DFT results

YbMn$_{2}$O$_{5}$ [Pbam] by r2SCAN+U -> largest local spin moment inside an integration sphere 3.25 μ_B, mean spin-splitting energy over the uppermost 1 eV of the occupied bands 0.012 eV, average spin splitting in the lowest 1 eV of unoccupied states 0.004 eV, largest transport spin polarization 25 %
MgMn$_{6}$Si$_{6}$ [P6/mmm] by r2SCAN -> largest local spin moment inside an integration sphere 2.26 μ_B, total energy of the lowest non-AM ordering minus that of the lowest AM ordering -154 meV per magnetic atom
Sc$_{4}$V$_{2}$O$_{9}$ [P-3c1] by r2SCAN+U -> largest local spin moment inside an integration sphere 1.52 μ_B, total energy of the lowest non-AM ordering minus that of the lowest AM ordering -2.9 meV per magnetic atom
V$_{2}$Pd$_{8}$Au [C2/m] by r2SCAN -> largest local spin moment inside an integration sphere 1.52 μ_B
ZrWCr [Imma] by r2SCAN -> largest local spin moment inside an integration sphere 1.84 μ_B, total energy of the lowest non-AM ordering minus that of the lowest AM ordering -17 meV per magnetic atom
MoMn$_{2}$Pd$_{9}$ [P4/mmm] by r2SCAN -> largest local spin moment inside an integration sphere 4.22 μ_B
MnPdAs$_{6}$ [C2/m] by r2SCAN -> largest local spin moment inside an integration sphere 2.87 μ_B, mean spin-splitting energy over the uppermost 1 eV of the occupied bands 0.124 eV, average spin splitting in the lowest 1 eV of unoccupied states 0.095 eV, total energy of the lowest non-AM ordering minus that of the lowest AM ordering 25 meV per magnetic atom
NiAs-type MnSe by r2SCAN -> largest local spin moment inside an integration sphere 4.33 μ_B, mean spin-splitting energy over the uppermost 1 eV of the occupied bands 0.218 eV, average spin splitting in the lowest 1 eV of unoccupied states 0.035 eV, total energy of the lowest non-AM ordering minus that of the lowest AM ordering 51 meV per magnetic atom